compound & symmetry & case & functional & result \\
\hline
Fe2Si3 & P-4c2 & - & DFT-r2SCAN & valence-band effective DOS at room temperature 5.3e+18 per cm³; energy offset ΔE to the next same-spin valence band 0.76 eV; magnitude of the VBM offset between spin channels 0.29 eV \\
C14H14N4O6 & P-1 & - & r2SCAN with spin–orbit coupling & spin splitting ΔE_VB 0.00 meV; α (VB spin splitting) 0.00 eV Å; spin-orbit-induced spin splitting in the conduction band 0.00 meV; spin-splitting parameter α of the conduction band 0.00 eV Å \\
F6PuTl2 & P42/mnm & - & r2SCAN shifted to the HSE06 gap & real part of the refractive index at 589 nm with the electric field perpendicular to c 1.62; index of refraction along c at a wavelength of 589 nm 1.65 \\
SbSn2Te & I41/amd & - & r2SCAN+rVV10 & intraband plasma frequency 5.76 eV; root-mean-square Fermi velocity 10.2 ×10⁵ m/s; λ × ρ_0 16.1 ×10⁻¹⁶ Ω m²; ħω_p,min 4.66 eV; maximum plasma frequency 6.24 eV; electrical resistivity times electron mean free path (ρ·λ) for transport along the best axis 14.1 ×10⁻¹⁶ Ω m² \\
Ca4MgS5 & Immm & - & DFT-r2SCAN & single-crystal elastic constant C11 123 GPa; single-crystal elastic constant C12 27.0 GPa; single-crystal elastic constant C13 43.4 GPa; single-crystal elastic constant C22 135 GPa; single-crystal elastic constant C23 27.0 GPa; single-crystal elastic constant C33 123 GPa \\
AsSbSnZn & Cc & C substitutional on As (C_{As}) & DFT-HSE06 & (0/-1) thermodynamic transition level above the valence band edge 0.01 eV; (0/-1) thermodynamic transition level below the conduction band edge 0.50 eV \\
Br2Cs5NbS4 & Amm2 & - & r2SCAN+rVV10 & principal component of the electric field gradient at the niobium site 1.32 ×10²¹ V/m²; EFG asymmetry (Nb) 0.39; absolute value of the nuclear quadrupole coupling constant of niobium 10.2 MHz; highest ν_NQR(Nb) 1.68 MHz; principal component of the electric field gradient at the bromine site -3.86 ×10²¹ V/m²; EFG asymmetry (Br) 0.34 \\
BaF10Se2 & C2/c & - & DFT-HSE06 & theoretical min. direct gap 6.54 eV; theoretical band gap with SOC 6.40 eV \\
zinc-blende GeSi & F-43m & Co on Si's site & r2SCAN with HSE06 band edges & number of unpaired electrons per defect of charge 0 1; number of unpaired electrons per defect of charge -1 2 \\
AuBaIn2Sn & I4mm & - & DFT-r2SCAN & average Bader charge of Ba 1.29 e; average Bader charge of Au -1.12 e; average Bader charge of In 0.18 e; average Bader charge of Sn -0.53 e \\
AsCuF7Sr & Pc & - & r2SCAN+rVV10 & total magnetic moment per atom 0.0 μ_B/atom \\
C6H22Cl4N2Sn & P-1 & - & r2SCAN+rVV10 & average electron effective mass 1.00 m_e \\